Calculated properties

When a (100)-oriented surface of ordered Sn<sub>0.125</sub>Ge<sub>0.875</sub>P<sub>2</sub> [P2/m, #10] is calculated with r2SCAN, the surface ionization energy is 5.64 eV.
When a (0001)-oriented surface of Ba<sub>2</sub>SrTeO<sub>6</sub> [R-3, #148] (terminated by a half-occupied layer of Sr over Ba, from the bulk band edges) is calculated with HSE06, the surface ionization energy is 4.11 eV.
When a (11-20)-oriented surface of 6H-carborundum is calculated with r2SCAN, the surface ionization energy is 5.59 eV. Experiment gives SiC (phase not stated) a surface ionisation energy of 6.5 eV (approximate value).
We ran r2SCAN on CuB₂S₄O₁₆(100) [P1̄] (top layer O, then O, from the bulk band edges) and found that its surface ionization energy is 8.90 eV.
When a (001)-oriented surface of Ta<sub>2</sub>Co<sub>2</sub>AlSb [I-42d, #122] (terminated by a half-occupied layer of Co over Ta<sub>2</sub>AlSb, from the bulk band edges) is calculated with HSE06, the surface ionization energy is 4.36 eV.
We ran HSE06 on the (010) surface of BaAl2O4 [P212121] (ending in Ba2O2 over 2 Al, from the bulk band edges) and found that its surface ionization energy is 5.94 eV.
When a sheet of HgBr<sub>2</sub> (mercury(II) bromide) [P-3m1, #164] (thickness 1 layer) is calculated with r²SCAN+D3(BJ), the surface ionization energy is 7.27 eV.
We ran r2SCAN on a (101)-oriented surface of ScAsTe [Pnma, #62] and found that its surface ionization energy is 4.41 eV.